DFT results

* SrZrB2O6 [R-3, rhombohedral]: r²SCAN+rVV10 formation energy from the elements -3.21 eV per atom
* PaTh2O6 [P-3m1, trigonal]: HSE06 formation energy from the elements -3.93 eV per atom
* AcKF4 [P4/mmm, tetragonal]: r2SCAN formation energy from the elements -4.03 eV per atom
* RbSbS2 [C2/c, monoclinic]: r²SCAN+rVV10 formation energy from the elements -0.86 eV per atom